{"compound": "Heusler Au2MnAl", "method": "r2SCAN", "remark": "metallic, and in good metals electrons carry most of the heat", "B/G ratio": 5.32, "longitudinal speed of sound [km/s]": 3.69, "transverse elastic wave velocity v_t [km/s]": 1.43, "average elastic wave velocity v_m [km/s]": 1.62, "Debye characteristic temperature [K]": 191, "theoretical minimum κ_L [W/mK]": 0.57}
{"compound": "SrMg5Zn2", "space_group": "Immm", "method": "r2SCAN", "remark": "metallic, and in good metals electrons carry most of the heat", "B/G ratio": 1.76, "longitudinal speed of sound [km/s]": 4.76, "transverse elastic wave velocity v_t [km/s]": 2.71, "average elastic wave velocity v_m [km/s]": 3.01, "Debye characteristic temperature [K]": 312, "theoretical minimum κ_L [W/mK]": 0.68}
{"compound": "Mn2 O7 Si2", "space_group": "Cmcm, orthorhombic", "method": "r2SCAN+U", "B/G ratio": 2.48, "longitudinal speed of sound [km/s]": 6.56, "transverse elastic wave velocity v_t [km/s]": 3.36, "average elastic wave velocity v_m [km/s]": 3.76, "Debye characteristic temperature [K]": 488, "theoretical minimum κ_L [W/mK]": 1.4}
{"compound": "bismuth magnesium telluride Bi2MgTe4", "space_group": "R-3m, rhombohedral", "method": "r2SCAN+rVV10", "B/G ratio": 1.89, "longitudinal speed of sound [km/s]": 2.79, "transverse elastic wave velocity v_t [km/s]": 1.55, "average elastic wave velocity v_m [km/s]": 1.73, "Debye characteristic temperature [K]": 161, "theoretical minimum κ_L [W/mK]": 0.32}
{"compound": "intermetallic Cu2Zn", "space_group": "Cmcm, orthorhombic", "method": "r2SCAN", "remark": "metallic, and in good metals electrons carry most of the heat", "B/G ratio": 2.97, "longitudinal speed of sound [km/s]": 4.86, "transverse elastic wave velocity v_t [km/s]": 2.34, "average elastic wave velocity v_m [km/s]": 2.63, "Debye characteristic temperature [K]": 342, "theoretical minimum κ_L [W/mK]": 1.0}
{"compound": "intermetallic ScMgIn", "space_group": "P63/mmc, hexagonal", "method": "r2SCAN", "remark": "metallic, and in good metals electrons carry most of the heat", "B/G ratio": 1.58, "longitudinal speed of sound [km/s]": 4.98, "transverse elastic wave velocity v_t [km/s]": 2.91, "average elastic wave velocity v_m [km/s]": 3.23, "Debye characteristic temperature [K]": 343, "theoretical minimum κ_L [W/mK]": 0.76}
{"compound": "Ag5Al", "space_group": "C2/m", "method": "r2SCAN", "remark": "metallic, and in good metals electrons carry most of the heat", "B/G ratio": 4.01, "longitudinal speed of sound [km/s]": 3.93, "transverse elastic wave velocity v_t [km/s]": 1.70, "average elastic wave velocity v_m [km/s]": 1.92, "Debye characteristic temperature [K]": 223, "theoretical minimum κ_L [W/mK]": 0.62}
{"compound": "intermetallic Y2Ir2Zn", "space_group": "C2/c, monoclinic", "method": "r2SCAN", "remark": "metallic, and in good metals electrons carry most of the heat", "B/G ratio": 2.82, "longitudinal speed of sound [km/s]": 4.05, "transverse elastic wave velocity v_t [km/s]": 1.99, "average elastic wave velocity v_m [km/s]": 2.23, "Debye characteristic temperature [K]": 244, "theoretical minimum κ_L [W/mK]": 0.60}
{"compound": "Ag2 Cd1 S1 Se3 Si1", "space_group": "Cm, monoclinic", "method": "r2SCAN+rVV10", "B/G ratio": 4.02, "longitudinal speed of sound [km/s]": 3.72, "transverse elastic wave velocity v_t [km/s]": 1.61, "average elastic wave velocity v_m [km/s]": 1.81, "Debye characteristic temperature [K]": 186, "theoretical minimum κ_L [W/mK]": 0.46}
{"compound": "La4MgSi3O13", "space_group": "P63", "method": "r2SCAN", "B/G ratio": 2.36, "longitudinal speed of sound [km/s]": 6.14, "transverse elastic wave velocity v_t [km/s]": 3.20, "average elastic wave velocity v_m [km/s]": 3.58, "Debye characteristic temperature [K]": 451, "theoretical minimum κ_L [W/mK]": 1.3}
{"compound": "Ca1 O8 P2 V1", "space_group": "C2/m, monoclinic", "method": "r2SCAN+U", "B/G ratio": 1.42, "longitudinal speed of sound [km/s]": 7.01, "transverse elastic wave velocity v_t [km/s]": 4.23, "average elastic wave velocity v_m [km/s]": 4.67, "Debye characteristic temperature [K]": 609, "theoretical minimum κ_L [W/mK]": 1.6}
{"compound": "Sb2OSeS", "space_group": "C2/m", "method": "r2SCAN+rVV10", "B/G ratio": 1.47, "longitudinal speed of sound [km/s]": 3.27, "transverse elastic wave velocity v_t [km/s]": 1.95, "average elastic wave velocity v_m [km/s]": 2.16, "Debye characteristic temperature [K]": 226, "theoretical minimum κ_L [W/mK]": 0.50}